First-principles data

Formula; Space group; Method; Result
tetragonal ZrCo₂SiB; I4mm, No. 107; DFT-r2SCAN; heat of formation -0.65 eV per atom
tetragonal SrNiSn₃; I4mm, No. 107; DFT-r2SCAN; resistivity ρ at 300 K 21.0 uOhm cm
monoclinic Ga₂Te₂Se; Cc, No. 9; r²SCAN+rVV10 and r²SCAN; "Fröhlich α (electrons) 0.366; electron polaron binding energy Ep 7.6 meV; electron polaron mass 0.20 mₑ; hole–LO-phonon Fröhlich coupling αh 0.765; Eb (hole polaron) 16 meV; m* (hole polaron) 0.86 mₑ"
cubic Ta₆SnSb; Pm-3, No. 200; DFT-r2SCAN; Fermi-level density of states 0.74 per eV per atom